DFT results

## LaNiZnGa2 (space group Imm2)
r2SCAN meta-GGA results
unscreened intraband plasma energy: 4.78 eV
minimum unscreened plasma energy over polarizations: 4.36 eV
lowest plasmon excitation energy: 13.53 eV
−Re(ε)/Im(ε) at a wavelength of 633 nm: 0.24
solar absorptance αs (opaque): 39 %
visible light transmission (VLT) through a 10 nm film: 29 %

## MgV2O6 (space group C2/m)
GGA-PBEsol results
remark: doubtful: this method may have relaxed the cell to another structure than the given one
calculated VBM–CBM gap: 2.54 eV

## monoclinic Pt2Sr3O6 (space group C2/c, no. 15), T = 600 K
r2SCAN meta-GGA results
median mean free path of heat-carrying phonons: 13 nm
median group velocity of heat-carrying phonons: 2.4 km s⁻¹
median heat-carrier lifetime: 5.1 ps

## monoclinic iron phosphate (space group Pc, no. 7)
r2SCAN+U shifted to the HSE06 gap results
refractive index at 41° from [001] at a wavelength of 589 nm: 1.67
refractive index at 589 nm for light polarized at 45° to a: 1.69
refractive index along the b axis at 589 nm: 1.69
experiment: FePO4 (phase not stated): refractive index 1.75 (at 589 nm, middle principal value)

## Ta5Mn (space group P4/mmm)
r2SCAN meta-GGA results
ε″ (interband, 3 eV): 18
ε″ (interband, 5 eV): 14

## tetragonal BiBa2H2 (space group I4/mmm, no. 139)
GGA-PBEsol results
enthalpy of formation: -0.69 eV per atom

## powellite (calcium molybdate)
optB88-vdW results
K0: 83 GPa
experiment: bulk modulus 81.5 GPa (single crystal, 298 K, Reuss value from single-crystal elastic constants)

## CuGe2P3 (space group Cc), electrons
r2SCAN + spin-orbit coupling results
remark: The undoped crystal's own electrons and holes change the coefficient by 10 μV/K or more up to 10¹⁸ per cm³ at 300 K, up to 10¹⁹ at 600 K and up to 10²⁰ at 900 K, and the second set's often at heavier doping and lower temperature too. Those values hang on the gap, and on giving electrons and holes the same relaxation time. r2SCAN usually makes a gap too narrow. HSE06 gives these bands a gap of 0.64 eV
maximum power factor divided by relaxation time at 300 K: 10 ×10¹⁰ W/(m K² s)
maximum power factor divided by relaxation time at 600 K: 40 ×10¹⁰ W/(m K² s)
maximum power factor divided by relaxation time at 900 K: 76 ×10¹⁰ W/(m K² s)